First-principles data

At the r²SCAN level, ZrTiW in Imma shows a L* value of 81, an a* of -2, a b* coordinate in CIELAB colour space of -2 and a C* (CIELAB color) of 3.
According to r²SCAN, Ca5Pd6In in Immm has a L* value of 81, an a* of 4, a b* coordinate in CIELAB colour space of 11 and a C* (CIELAB color) of 12.
According to r²SCAN, Au8Pt2Mg in C2/m has a L* value of 82, an a* of 0.00, a b* coordinate in CIELAB colour space of 6 and a C* (CIELAB color) of 6.
At the r²SCAN level, AuAgLa2Ge2 in P3m1 shows a L* value of 74, an a* of 5, a b* coordinate in CIELAB colour space of 1 and a C* (CIELAB color) of 5.